Computed values

According to r2SCAN+SOC, hole carriers in SrTa2O6 (strontium metatantalate) (P-31m, #162) has a Seebeck coefficient at 600 K and a carrier concentration of 1e+18 cm⁻³ of 814 μV/K, a Seebeck coefficient at 600 K and a carrier concentration of 1e+19 cm⁻³ of 616 μV/K, a Seebeck coefficient at 600 K and a carrier concentration of 1e+20 cm⁻³ of 418 μV/K and a Seebeck coefficient at 600 K and a carrier concentration of 1e+21 cm⁻³ of 222 μV/K.
At the r2SCAN+SOC level, hole carriers in enargite-type copper selenophosphate (remark: The undoped crystal's own electrons and holes change the coefficient by 10 μV/K or more up to 10¹⁹ per cm³ at 600 K and up to 10²⁰ at 900 K, and the second set's often at heavier doping and lower temperature too. Those values, of which some even have their sign reversed, hang on the gap, and on giving electrons and holes the same relaxation time. r2SCAN usually makes a gap too narrow. HSE06 gives these bands a gap of 1.02 eV) shows a Seebeck coefficient at 600 K and a carrier concentration of 1e+18 cm⁻³ of -23 μV/K, a Seebeck coefficient at 600 K and a carrier concentration of 1e+19 cm⁻³ of 359 μV/K, a Seebeck coefficient at 600 K and a carrier concentration of 1e+20 cm⁻³ of 225 μV/K and a Seebeck coefficient at 600 K and a carrier concentration of 1e+21 cm⁻³ of 104 μV/K.